DFT results

Within LDA, rock-salt strontium telluride (Fm-3m, no. 225) (+2.4% biaxial strain in the (111) plane) is found to have an energy relative to the unstrained cell of 6.462 meV/atom and a mean in-plane stress, positive in tension of 1.370 GPa.
Within PBE, zinc telluride (ZnTe) (+1% uniaxial strain along [111]) is found to have an energy relative to the unstrained cell of 0.535 meV/atom and a uniaxial stress, positive in tension of 0.736 GPa.
HfTiSi2C4 (P3m1, no. 156) (-1.5% biaxial strain in the (0001) plane) was studied in vdW-DF-cx, where its energy relative to the unstrained cell equals 6.666 meV/atom and its mean in-plane stress, positive in tension equals -5.816 GPa.
SnSi3 (Fmm2, no. 42) (+1% biaxial strain in the (001) plane, other dimensions held) was studied in MACE-MPA-0 (machine-learned potential), where its energy relative to the unstrained cell equals 2.127 meV/atom and its mean in-plane stress, positive in tension equals 1.317 GPa.
Within rigid-ion Morse (force field), rutile GeO2 (P42/mnm) (+0.5% biaxial strain in the (001) plane) is found to have an energy relative to the unstrained cell of 0.721 meV/atom and a mean in-plane stress, positive in tension of 2.429 GPa.
Within LAK, SnSi5 (I-4m2, no. 119) (-1.5% biaxial strain in the (001) plane) is found to have an energy relative to the unstrained cell of 5.393 meV/atom and a mean in-plane stress, positive in tension of -2.562 GPa.
Within PBEsol, Sn2GeSi (Pmm2, no. 25) (-1.5% biaxial strain in the (001) plane) is found to have an energy relative to the unstrained cell of 4.000 meV/atom and a mean in-plane stress, positive in tension of -1.466 GPa.
Within PBEsol, magnesium germanium nitride (MgGeN2) (P3m1, no. 156) (-0.8% biaxial strain in the (0001) plane) is found to have an energy relative to the unstrained cell of 1.643 meV/atom and a mean in-plane stress, positive in tension of -2.624 GPa.
beryllium carbide (Be2C) (Fm-3m, no. 225) (+1.6% biaxial strain in the (001) plane, other dimensions held) was studied in PBE, where its energy relative to the unstrained cell equals 5.400 meV/atom and its mean in-plane stress, positive in tension equals 8.816 GPa.
MgZnO2 (P4/mmm, no. 123) (+1.5% shear strain between [001] and [100]) was studied in PET-MAD-S 1.6 (machine-learned potential), where its energy relative to the unstrained cell equals 0.803 meV/atom and its shear stress equals 1.776 GPa.
cubic BTO (-2.4% biaxial strain in the (001) plane, other dimensions held) was studied in PBEsol, where its energy relative to the unstrained cell equals 21.82 meV/atom and its mean in-plane stress, positive in tension equals -11.96 GPa.
Within PET-OMat-S (machine-learned potential), BeHgS2 (R3m, no. 160) (+1.2% uniaxial strain along [0001]) is found to have an energy relative to the unstrained cell of 1.117 meV/atom and a uniaxial stress, positive in tension of 1.496 GPa.
Within PBEsol, LiI (Fm-3m) (+1.5% biaxial strain in the (001) plane, other dimensions held) is found to have an energy relative to the unstrained cell of 1.694 meV/atom and a mean in-plane stress, positive in tension of 0.750 GPa.
Within Stillinger-Weber (force field), cubic cadmium sulphide (F-43m, no. 216) (+2.4% biaxial strain in the (001) plane) is found to have an energy relative to the unstrained cell of 10.14 meV/atom and a mean in-plane stress, positive in tension of 2.639 GPa.
ReO3-type tungsten(VI) oxide (+1.5% biaxial strain in the (001) plane, other dimensions held) was studied in PBEsol, where its energy relative to the unstrained cell equals 12.70 meV/atom and its mean in-plane stress, positive in tension equals 9.529 GPa.
Within PBE+D3, CuAu-ordered GaAlN2 (P-4m2) (+1% biaxial strain in the (001) plane) is found to have an energy relative to the unstrained cell of 1.674 meV/atom and a mean in-plane stress, positive in tension of 2.601 GPa.
SiGe3 (P-6m2, no. 187) (+1% uniaxial strain along [1-100]) was studied in Tersoff (force field), where its energy relative to the unstrained cell equals 0.987 meV/atom and its uniaxial stress, positive in tension equals 1.440 GPa.
cadmium telluride (CdTe) (-1% uniaxial strain along [111]) was studied in PET-OMat-S+D3(BJ) (machine-learned potential), where its energy relative to the unstrained cell equals 0.376 meV/atom and its uniaxial stress, positive in tension equals -0.379 GPa.
Within EAM (force field), purple plague (AuAl2) (Fm-3m) (-1% biaxial strain in the (001) plane) is found to have an energy relative to the unstrained cell of -1.364 meV/atom and a mean in-plane stress, positive in tension of 1.038 GPa.
MgZn2O3 (I4/mmm, no. 139) (-0.75% uniaxial strain along [001]) was studied in LDA, where its energy relative to the unstrained cell equals 0.379 meV/atom and its uniaxial stress, positive in tension equals -1.565 GPa.
Zn2SeTe (P-4m2, no. 115) (-1.2% biaxial strain in the (001) plane) was studied in Stillinger-Weber (force field), where its energy relative to the unstrained cell equals 2.689 meV/atom and its mean in-plane stress, positive in tension equals -1.425 GPa.
BiSbS2I2 (Pmn2_1, no. 31) (+1.5% uniaxial strain along [100]) was studied in SevenNet-0+D3(BJ) (machine-learned potential), where its energy relative to the unstrained cell equals 0.788 meV/atom and its uniaxial stress, positive in tension equals 0.575 GPa.
bulk Janus 2H-MoSSe (+1% biaxial strain in the (0001) plane) was studied in PET-MAD-S 1.6+D3(BJ) (machine-learned potential), where its energy relative to the unstrained cell equals 2.603 meV/atom and its mean in-plane stress, positive in tension equals 2.136 GPa.
cubic perovskite KTO (-2% biaxial strain in the (001) plane) was studied in r2SCAN, where its energy relative to the unstrained cell equals 18.17 meV/atom and its mean in-plane stress, positive in tension equals -11.60 GPa.